Crystal & Symmetry & Case & Functional & Result \\
\hline
trigonal B4P3Sb & P3m1, trigonal & - & DFT (PBEsol) & lowest optical phonon at the zone centre (negative if imaginary) 104.0 cm⁻¹ \\
W2Se3Te & P3m1 & - & r2SCAN+rVV10 & lowest optical phonon at the zone centre (negative if imaginary) 21.78 cm⁻¹ \\
ZnNbCu4 & F-43m & - & DFT (PBEsol) & lowest optical phonon at the zone centre (negative if imaginary) 74.93 cm⁻¹ \\
tetragonal ordered BeSn0.5Si0.5As2 & I-4, tetragonal & -1.6% isotropic strain within the (110) plane & PET-OMat-S (machine-learned potential) & lowest optical phonon at the zone centre (negative if imaginary) 92.27 cm⁻¹ \\
HfZrIn & I4mm & - & DFT (PBEsol) & lowest optical phonon at the zone centre (negative if imaginary) 90.59 cm⁻¹; resistivity from phonons at 300 K (in the basal plane) 31.52 μΩ cm; resistivity from phonons at 300 K (along c) 47.87 μΩ cm; electron-phonon coupling constant λ 0.703; electrons' mean free path at 300 K 3.346 nm \\
tetragonal ScPt2In & P4/mmm, tetragonal & - & hybrid DFT (HSE06) & lowest optical phonon at the zone centre (negative if imaginary) 88.61 cm⁻¹ \\
Ga2Al4N3As3 & Pmm2 & - & PET-OMAD-S (machine-learned potential) & lowest optical phonon at the zone centre (negative if imaginary) 60.65 cm⁻¹ \\
monoclinic ordered CsK1.5Na0.5H2F & C2, monoclinic & ε_biax = +1.5% in the (001) plane, all other strains zero & DFT (r2SCAN) & lowest optical phonon at the zone centre (negative if imaginary) -44.77 cm⁻¹; mean electronic relative permittivity 2.452; long-wavelength refractive index (mean over directions) 1.566 \\